Calculated properties

When CaH2 [P42/mnm] is calculated with r2SCAN, the conventional cell volume is 94.34 Å³ and the number of atoms in the cell is 6.

When NaTaOCl4 [C2] is calculated with r2SCAN+rVV10, the unit cell volume (14 atoms) is 311.5 Å³ and the volume per atom is 22.25 Å³.

When TlMg5Cd2InTe8 [P21/m] is calculated with r2SCAN, the unit-cell volume (Z = 2) is 1175 Å³.

We ran MACE-MPA-0 (machine-learned potential) on W4NiGaC2 [P-6m2] and found that its unit cell volume (8 atoms) is 101.1 Å³ and its volume per atom is 12.63 Å³.

We ran r2SCAN on Sc2ZrRh5B2 [P4/mbm] and found that its unit cell volume (Z = 2) is 281.0 Å³.

We ran r2SCAN+D3(BJ)-ATM+SOC on Au3Cu [Cmmm] and found that its unit cell volume (8 atoms) is 127.8 Å³.

We ran mBEEF on MgCdZn2Te4 [P-42m] and found that its unit-cell volume (8 atoms) is 252.8 Å³.

When cubic double perovskite Sr2AlNbO6 is calculated with LDA, the volume of the conventional unit cell (Z = 4) is 453.5 Å³.